{"compound": "Cu3RhNi4", "space_group": "P2/c, No. 13", "method": "r²SCAN", "principal component of the electric field gradient at the rhodium site [×10²¹ V/m²]": 1.16, "asymmetry parameter of the electric field gradient at Rh": 0.64}
{"compound": "Ga2Co2Ca", "space_group": "I4/mmm, No. 139", "method": "r²SCAN", "principal component of the electric field gradient at the calcium site [×10²¹ V/m²]": -2.31, "asymmetry parameter of the electric field gradient at Ca": 0.00, "size of the Ca NMR quadrupolar coupling CQ [MHz]": 2.28, "position of the highest-frequency peak in the calcium NQR spectrum [MHz]": 0.488, "principal component of the electric field gradient at the cobalt site [×10²¹ V/m²]": 1.88, "asymmetry parameter of the electric field gradient at Co": 0.00}